[HSE06+SOC] ScBi3S6 [P21/m]: intrinsic Seebeck coefficient along the direction of highest electrical conductivity at 600 K = -587 μV/K, intrinsic Seebeck coefficient along the direction of highest electrical conductivity at 900 K = -429 μV/K, thermoelectric power of the undoped crystal along its second-best conducting axis at 900 K = 48 μV/K, undoped Seebeck coefficient along the third-best conducting direction at 600 K = 93 μV/K, undoped Seebeck coefficient along the third-best conducting direction at 900 K = 77 μV/K